MN15-L gives CaPtWO6 [P312, #149] a m_h* (harmonic average over directions) of 1.869 m_0. r²SCAN+rVV10 shifted to the HSE06 gap predicts that SrCaY4S8 [R3m, #160] has an ordinary refractive index at 589 nm of 2.28 and a refractive index n_c at 589 nm of 2.24. r²SCAN gives the (210) surface of Pb2MgWO6 [Fm-3m] (ending in half a plane of Pb2O2 over MgWO4, from the bulk band edges) an E_vac − E_CBM of 3.31 eV. r²SCAN predicts that the (100) surface of MgHf2O5 [Cmcm] (ending in MgHf2O5 over MgHf2O5) has an E_SS − E_V (filled surface states) of 0.51 eV, an onset of empty surface states below the bulk CB edge of 0.49 eV and a mean tensile surface stress (τ_11 + τ_22)/2 of 1.4 N/m. r²SCAN predicts that Ra4ZrO6 [R-3c] has a modulus of rigidity (G) of 35 GPa and an E of 90 GPa. r²SCAN predicts that Sr4Pt2Cd6AlGa7 [I-42m] has an atomic volume of 22.7 Å³/atom. r²SCAN gives Sc2Ru12Si7 [P-6, #174] an ε_1 at 633 nm of 1.4 and an imaginary permittivity ε″ at 633 nm of 24. PBEsol+DMFT gives Hf2Ti2Mn3Ir [Pmmm] (+0.8% biaxial strain in the (100) plane) a maximum dynamically screened moment of a d shell in the paramagnetic state of 0.502 Bohr magnetons, a largest instantaneous d-electron local moment of 1.955 Bohr magnetons and a quasi-particle mass in units of the bare band mass of 1.429.